{"formula": "C₁₂H₁₁ClN₄O₂Pd", "sg": "C2/m", "xc": "r2SCAN+rVV10", "⟨q_Bader⟩(Pd) [e]": 0.83, "⟨q_Bader⟩(C) [e]": 0.26, "⟨q_Bader⟩(O) [e]": -0.67, "⟨q_Bader⟩(N) [e]": -0.91, "⟨q_Bader⟩(H) [e]": 0.16, "⟨q_Bader⟩(Cl) [e]": -0.78}
{"formula": "Au6Sn2Sb", "sg": "C2/m", "xc": "r²SCAN", "⟨q_Bader⟩(Au) [e]": -0.39, "⟨q_Bader⟩(Sn) [e]": 0.85, "⟨q_Bader⟩(Sb) [e]": 0.61}
{"formula": "NaVTe2", "sg": "C2/m", "xc": "r2SCAN+rVV10", "⟨q_Bader⟩(Na) [e]": 0.84, "⟨q_Bader⟩(V) [e]": 1.19, "⟨q_Bader⟩(Te) [e]": -1.01}
{"formula": "KTb₂CuS₄", "sg": "Cmcm", "xc": "r²SCAN", "⟨q_Bader⟩(K) [e]": 0.83, "⟨q_Bader⟩(Tb) [e]": 1.94, "⟨q_Bader⟩(Cu) [e]": 0.44, "⟨q_Bader⟩(S) [e]": -1.29}
{"formula": "Na3Ag3CdCl8", "sg": "R-3m", "xc": "r²SCAN", "⟨q_Bader⟩(Na) [e]": 0.88, "⟨q_Bader⟩(Ag) [e]": 0.62, "⟨q_Bader⟩(Cd) [e]": 1.21, "⟨q_Bader⟩(Cl) [e]": -0.72}
{"formula": "InAlCl₄", "sg": "Pnma", "xc": "r2SCAN+rVV10", "⟨q_Bader⟩(In) [e]": 0.85, "⟨q_Bader⟩(Al) [e]": 2.46, "⟨q_Bader⟩(Cl) [e]": -0.83}
{"formula": "Sr₆IrGa", "sg": "Amm2", "xc": "r²SCAN", "⟨q_Bader⟩(Sr) [e]": 0.51, "⟨q_Bader⟩(Ir) [e]": -2.20, "⟨q_Bader⟩(Ga) [e]": -0.87}
{"formula": "TbTaO4", "sg": "C2/c", "xc": "r²SCAN", "⟨q_Bader⟩(Tb) [e]": 2.27, "⟨q_Bader⟩(Ta) [e]": 2.95, "⟨q_Bader⟩(O) [e]": -1.31}
{"formula": "Mn₂Fe₃Ti(PO₄)₆", "sg": "P1", "xc": "r2SCAN+U", "⟨q_Bader⟩(Mn) [e]": 1.78, "⟨q_Bader⟩(Fe) [e]": 2.06, "⟨q_Bader⟩(Ti) [e]": 2.49, "⟨q_Bader⟩(P) [e]": 3.90, "⟨q_Bader⟩(O) [e]": -1.48}
{"formula": "YRhBN", "sg": "P4/nmm", "xc": "r²SCAN", "⟨q_Bader⟩(Y) [e]": 1.96, "⟨q_Bader⟩(Rh) [e]": -0.58, "⟨q_Bader⟩(B) [e]": 0.73, "⟨q_Bader⟩(N) [e]": -2.11}
{"formula": "Cu₆IO₈Br", "sg": "Fm3̄m", "xc": "r²SCAN", "⟨q_Bader⟩(Cu) [e]": 1.16, "⟨q_Bader⟩(I) [e]": 2.33, "⟨q_Bader⟩(Br) [e]": -0.71, "⟨q_Bader⟩(O) [e]": -1.07}
{"formula": "In₂Nb₃S₆", "sg": "R32", "xc": "r2SCAN+rVV10", "⟨q_Bader⟩(In) [e]": 0.67, "⟨q_Bader⟩(Nb) [e]": 1.59, "⟨q_Bader⟩(S) [e]": -1.02}
{"formula": "SrIn4Ge2", "sg": "Cmmm", "xc": "r²SCAN", "⟨q_Bader⟩(Sr) [e]": 1.42, "⟨q_Bader⟩(In) [e]": 0.06, "⟨q_Bader⟩(Ge) [e]": -0.83}
{"formula": "CaLaPt₈B₂", "sg": "P6/mmm", "xc": "r²SCAN", "⟨q_Bader⟩(Ca) [e]": 1.49, "⟨q_Bader⟩(La) [e]": 1.74, "⟨q_Bader⟩(Pt) [e]": -0.48, "⟨q_Bader⟩(B) [e]": 0.31}
{"formula": "Ti₈Bi₂Te", "sg": "C2/m", "xc": "r²SCAN", "⟨q_Bader⟩(Ti) [e]": 0.51, "⟨q_Bader⟩(Bi) [e]": -1.34, "⟨q_Bader⟩(Te) [e]": -1.40}
{"formula": "Ba₂MgRuO₆", "sg": "Fm3̄m", "xc": "r²SCAN", "⟨q_Bader⟩(Ba) [e]": 1.59, "⟨q_Bader⟩(Mg) [e]": 1.77, "⟨q_Bader⟩(Ru) [e]": 2.22, "⟨q_Bader⟩(O) [e]": -1.20}